At the r2SCAN meta-GGA level, Ti2Pt2InBi (I-42d) (at 300 K) shows a size of cubic forces relative to harmonic forces in per cent for classical thermal motion of 16, a percent of heat-carrying phonon scattering due to four-phonon processes of 6 and a tunnelling contribution as a percentage of thermal conductivity of 2.